Calculated properties

Crystal, Symmetry, Case, Functional, Remark, Result
CuRuO3F, P-1, -, r2SCAN meta-GGA, -, "dE_g/dP 6.4 meV/GPa; computed dE_g/d ln V -0.60 eV; computed logarithmic volume derivative of the minimum direct bandgap -1.51 eV; normalized volume derivative of the magnetic moment, (V/M)(dM/dV) 0.52; bulk modulus (K) 94.2 GPa"
Sr₄AuAg₃, Pmm2, -, r2SCAN meta-GGA, -, "density 5.827 g cm⁻³; mean NN distance 3.106 Å; lattice parameter a 4.430 Å; lattice parameter b 4.741 Å; c-axis lattice parameter 11.82 Å; ⟨d_NN⟩ (Ag site, 2-fold coordination) 2.888 Å"
Ba5(PO4)3F, P63/m, -, r2SCAN meta-GGA, -, principal component of the electric field gradient at the phosphorus site 0.29 ×10²¹ V/m²; quadrupole asymmetry parameter for phosphorus 0.06; principal component of the electric field gradient at the fluorine site 0.118 ×10²¹ V/m²; quadrupole asymmetry parameter for fluorine 0.00
α-KB₃H₈, -, holes, r2SCAN with spin–orbit coupling, -, Seebeck coefficient α for a doping density of 1e+18/cm³ at 900 K 817 μV K⁻¹; Seebeck coefficient α for a doping density of 1e+19/cm³ at 900 K 618 μV K⁻¹; Seebeck coefficient α for a doping density of 1e+20/cm³ at 900 K 421 μV K⁻¹; Seebeck coefficient α for a doping density of 1e+21/cm³ at 900 K 228 μV K⁻¹
P42/mnm SnO2(100) on P42/nmc ZrO2(001), -, -, r2SCAN+rVV10 with HSE06 band edges, -, valence band offset (SnO₂ relative to ZrO₂) 0.254 eV; conduction band offset (SnO₂ relative to ZrO₂) -2.59 eV
Sr₃Al₂(SeO₃)₆, R3̄c, -, r2SCAN meta-GGA, -, formation energy from the elements -1.91 eV per atom
AsO₂, Pnma, evaluated at temperature T = 300 K, r2SCAN+rVV10, -, median speed of the phonons responsible for heat conduction along the easiest heat-flow direction 2.1 km/s; median heat-carrier lifetime in the most thermally conductive direction 2.7 ps
AsTeSe₄, C2/m, -, r2SCAN+rVV10, -, mean Bader charge on arsenic atoms 0.63 e; mean Bader charge on tellurium atoms 0.87 e; mean Bader charge on selenium atoms -0.38 e
CoAu₂InO₆, C2/c, -, r2SCAN+U shifted to the HSE06 gap, -, computed absorption edge offset above E_g 0.41 eV; direct-transition absorption onset at α = 10 × 10⁴ cm⁻¹ 3.66 eV; direct contribution to the absorption coefficient at 589 nm 0.00 per μm; theoretical maximum power conversion efficiency of a 0.5 μm thick solar cell from direct absorption 4.7 %
WSb₂O₆, P1̄, "tungsten-on-antimony antisite defect (WSb), crystallographic site 2i, (x, y, z) = (0.38, 0.92, 0.33)", r2SCAN with HSE06 band edges, further charges may be stable, emission FWHM at 300 K for hole capture in charge state +2 0.61 eV
Tm6Ni2Ga, Immm, "(011) surface, ending in half a plane of Ga over Tm", r2SCAN meta-GGA, -, outward relaxation of surface Ga atoms relative to the slab center -0.52 Å
Mg₂SeI₂, -, "substitutional sulfur impurity at the selenium site (SSe) in a sheet, 1-in-7 replacement", r2SCAN meta-GGA, -, ΔE_sub -0.20 eV
Fm-3m Rb2PbCl6(111) on Fd-3m Ge(111), -, -, r2SCAN+rVV10, -, work of separation W_sep 1.50 J/m²; shortest nearest-neighbor distance across the interface 2.26 Å
CdZnSeS, R3m, -, HSE06 with spin–orbit coupling, -, intrinsic conductivity per unit relaxation time (σ/τ) at T = 900 K 0.00039 ×10¹⁸ per Ω m s
HfNiRhAl, F4̄3m, -, r2SCAN meta-GGA, -, "unsigned on-site spin magnetic moment (Ni, w/ SOC) 0.47 μB"
Sr5Ag, P4/mmm, -2% biaxial strain in the (100) plane, PET-MAD-S 1.6 (machine-learned potential), -, strain energy per atom 4.009 meV per atom; half-trace of the in-plane stress tensor (compression negative) -0.722 GPa
Sr₂₄Ta₈O₄₃, P1, -, r2SCAN meta-GGA, -, formation energy relative to the convex hull 39 meV per atom; atomisation energy per atom 6.21 eV per atom; density 5.89 g cm⁻³; formation energy E_f calculated with spin–orbit coupling (SOC) -3.154 eV per atom
WMn₂Pt, P4/mmm, +1.6% [110] uniaxial strain, WC, -, mean density of states in a window of roughly ±0.2 eV centred on E_F 0.823 states/eV per atom; average v_F 3.627 10⁵ m/s; spin polarisation near the Fermi level -38.46 %; highest spin magnetic moment among all atomic sites 1.313 μB
In2GaAs2Sb, P1, -, HSE06 hybrid DFT, -, computed energy gap 0.30 eV
U₃VSb₅, P6₃/mcm, -, r2SCAN meta-GGA, -, modulus of rigidity 42.4 GPa; Young's modulus 107 GPa; Poisson's ratio (μ) 0.26; density 9.93 g cm⁻³; bulk modulus (K) 73.0 GPa; A_U 0.01
YNbRh₂Sb₂, Pmn2₁, holes, HSE06 with spin–orbit coupling, -, Seebeck coefficient α for a doping density of 1e+18/cm³ at 300 K 493 μV K⁻¹; Seebeck coefficient α for a doping density of 1e+19/cm³ at 300 K 298 μV K⁻¹; Seebeck coefficient α for a doping density of 1e+20/cm³ at 300 K 122 μV K⁻¹; Seebeck coefficient α for a doping density of 1e+21/cm³ at 300 K 55 μV K⁻¹
AgRu2(P2O7)2, P-1, at 300 K, r2SCAN meta-GGA, -, phonon frequency at 90% of cumulative κ_lat (grain size 100 nm) 301 cm^-1
MgLaAg₂Cu₂, P3̄m1, -, r2SCAN meta-GGA, -, mean atomic volume 19.8 Å³ per atom
Ti8N7, P-3m1, -, r2SCAN with the coupling to phonons, -, Sommerfeld constant γ from r2SCAN 20.70 mJ/(mol K²)
ScRuCuGa, F-43m, -, r2SCAN meta-GGA, -, wavelength of the reflectance dip 620 nm; R_min at the reflectivity dip 41 %
Ca₂RuGe₂, C2/m, -, r2SCAN+rVV10, -, modulus of rigidity 42 GPa; Young's modulus 105 GPa
Na₂SrMnBr₈, P2/m, -, r2SCAN with spin–orbit coupling, -, Mn orbital magnetic moment (spin quantization axis along b) 0.049 μB
Sc₂TiGaC, P4/mmm, -, r2SCAN meta-GGA, -, shortest Ti–C distance 2.10 Å; shortest Sc–C distance 2.22 Å; shortest Sc–Ga distance 3.06 Å
Y2H2S, P-3m1, -, r2SCAN meta-GGA, -, principal component of the electric field gradient at the sulfur site 0.24 ×10²¹ V/m²; quadrupole asymmetry parameter for sulfur 0.00; absolute value of eQV_zz/h at the sulfur nucleus 0.403 MHz; highest S NQR frequency 0.201 MHz
HfTaGaC, P3̄m1, -0.5% (112̄0) biaxial strain, GGA-PBEsol, -, minimum optical phonon frequency ω_min at the Γ point (imaginary modes negative) 59.36 cm^-1
Eu₆UO₁₂, R3̄, -, r2SCAN meta-GGA, -, avg. Bader vol. (Eu) 15.4 Å3; avg. Bader vol. (U) 14.5 Å3; avg. Bader vol. (O) 14.6 Å3
Ba₆AsS₄, Cmcm, -, r2SCAN+rVV10, -, electron population outside the atomic regions per formula unit 0.13